{"formula": "Ga₄Sb₃As", "sg": "P4̄3m, No. 215", "xc": "PBEsol", "cell volume V [Å³]": 216.4, "number of atoms in the cell": 8}
{"formula": "Ta₃Sb", "sg": "Pm3̄n, No. 223", "xc": "PET-MAD-S 1.6 (machine-learned potential)", "volume of the unit cell (Z = 2) [Å³]": 146.2, "volume per atom [Å³]": 18.27}
{"formula": "NbNi₂Si", "sg": "Fm3̄m, No. 225", "xc": "vdW-DF2", "unit cell volume (16 atoms) [Å³]": 219.4}
{"formula": "Mg₃ZnTe₄", "sg": "P4̄3m, No. 215", "xc": "PBEsol", "volume of the unit cell [Å³]": 255.3, "number of formula units Z": 1}
{"formula": "Ta₆WPt", "sg": "I4/mmm, No. 139", "xc": "PBEsol", "conventional cell volume (16 atoms) [Å³]": 271.9}
{"formula": "Pt₂AuCu", "sg": "P4/mmm, No. 123", "xc": "EAM (force field)", "cell volume V [Å³]": 57.63, "number of atoms in the cell": 4}
{"formula": "LiLuSiO4", "sg": "Pbcn", "xc": "HSE06", "unit-cell volume [Å³]": 280.0, "number of formula units Z": 4}
{"formula": "silver mercury iodide", "sg": "P4̄2m, No. 111", "xc": "r2SCAN", "cell volume V [Å³]": 269.2, "number of atoms in the cell": 7}